Simulation summary

Zr<sub>3</sub>MnAl<sub>3</sub>Si<sub>2</sub> (10-10) surface (P-62m), 5.7 Å thick
functional: PBEsol+DMFT
γ<sub>el</sub>: 27.081 mJ/(mol K²)

VO<sub>2</sub>(R) (VO2)
functional: PBEsol+DMFT
γ<sub>el</sub>: 17.448 mJ/(mol K²)

ZrNbAg<sub>2</sub>Ge<sub>4</sub> (P4mm)
functional: DFT-r2SCAN
ΔE<sub>hull</sub>: 104 meV per atom
cohesive energy: 4.44 eV atom⁻¹
density of states at the Fermi energy: 0.24 per eV per atom
bare electronic specific heat coefficient γ: 4.56 mJ/(mol K²)
ρ<sub>calc</sub>: 8.22 g/cm³

BaRhP (Cmce)
functional: DFT-r2SCAN
ΔE<sub>hull</sub>: 0.0 meV per atom
cohesive energy: 4.75 eV atom⁻¹
density of states at the Fermi energy: 0.79 per eV per atom
bare electronic specific heat coefficient γ: 5.61 mJ/(mol K²)
ρ<sub>calc</sub>: 6.10 g/cm³

LaCo<sub>6</sub>As<sub>2</sub> (P4/mmm)
functional: PBEsol+DMFT
γ<sub>el</sub>: 190.26 mJ/(mol K²)

WMoCo<sub>3</sub>Al<sub>3</sub> (Pmm2)
functional: PBEsol+DMFT
γ<sub>el</sub>: 43.600 mJ/(mol K²)

Sr<sub>5</sub>Rh<sub>2</sub>Bi (I4/mcm)
functional: DFT-r2SCAN
ΔE<sub>hull</sub>: 0.0 meV per atom
cohesive energy: 3.28 eV atom⁻¹
density of states at the Fermi energy: 0.49 per eV per atom
bare electronic specific heat coefficient γ: 9.20 mJ/(mol K²)
ρ<sub>calc</sub>: 5.45 g/cm³
ΔE<sub>f</sub> with SOC: -0.502 eV atom⁻¹

La6Ge2BiSe3 (C2/m)
functional: r2SCAN+rVV10
ΔE<sub>hull</sub>: 29 meV per atom
cohesive energy: 5.39 eV atom⁻¹
density of states at the Fermi energy: 0.23 per eV per atom
bare electronic specific heat coefficient γ: 6.5 mJ/(mol K²)
ρ<sub>calc</sub>: 6.44 g/cm³
ΔE<sub>f</sub> with SOC: -1.714 eV atom⁻¹

BiScSe2 (R-3m)
functional: r2SCAN+rVV10
ΔE<sub>hull</sub>: 96 meV per atom
cohesive energy: 4.27 eV atom⁻¹
density of states at the Fermi energy: 0.15 per eV per atom
bare electronic specific heat coefficient γ: 1.44 mJ/(mol K²)
ρ<sub>calc</sub>: 6.29 g/cm³
ΔE<sub>f</sub> with SOC: -1.228 eV atom⁻¹

MgNi<sub>3</sub>Sn<sub>3</sub> (R-3)
functional: DFT-r2SCAN
ΔE<sub>hull</sub>: 78 meV per atom
cohesive energy: 3.80 eV atom⁻¹
density of states at the Fermi energy: 0.32 per eV per atom
bare electronic specific heat coefficient γ: 5.32 mJ/(mol K²)
ρ<sub>calc</sub>: 7.36 g/cm³
ΔE<sub>f</sub> with SOC: -0.157 eV atom⁻¹

LaCoNiAs<sub>2</sub> (I-4m2), uniaxially strained by -1% along [001]
functional: PBEsol+DMFT
γ<sub>el</sub>: 16.300 mJ/(mol K²)

AgCu<sub>2</sub>O<sub>4</sub> (P-1), ordered P-1 structure with 67% unlike-atom pairs
functional: PBEsol+DMFT
γ<sub>el</sub>: 9.492 mJ/(mol K²)

HfFeB<sub>2</sub> (Pnma)
functional: DFT-r2SCAN
ΔE<sub>hull</sub>: 159 meV per atom
cohesive energy: 6.50 eV atom⁻¹
density of states at the Fermi energy: 0.30 per eV per atom
bare electronic specific heat coefficient γ: 2.80 mJ/(mol K²)
ρ<sub>calc</sub>: 10.22 g/cm³
ΔE<sub>f</sub> with SOC: -0.644 eV atom⁻¹

Y<sub>7</sub>Au<sub>2</sub>S<sub>2</sub> (Imm2)
functional: DFT-r2SCAN
ΔE<sub>hull</sub>: 97 meV per atom
cohesive energy: 4.91 eV atom⁻¹
density of states at the Fermi energy: 0.51 per eV per atom
bare electronic specific heat coefficient γ: 13.2 mJ/(mol K²)
ρ<sub>calc</sub>: 6.46 g/cm³
ΔE<sub>f</sub> with SOC: -1.144 eV atom⁻¹

NaSnN (P6<sub>3</sub>mc)
functional: r2SCAN+rVV10
isochoric molar heat capacity at 50 K: 14.1 J/(mol K)
isochoric molar heat capacity at 100 K: 34.8 J/(mol K)
isochoric molar heat capacity at 200 K: 55.2 J/(mol K)
isochoric molar heat capacity at 298 K: 64.2 J/(mol K)
isochoric molar heat capacity at 600 K: 71.7 J/(mol K)
isochoric molar heat capacity at 1000 K: 73.8 J/(mol K)

HfTiGe (P-62m)
functional: PBEsol+DMFT
γ<sub>el</sub>: 3.810 mJ/(mol K²)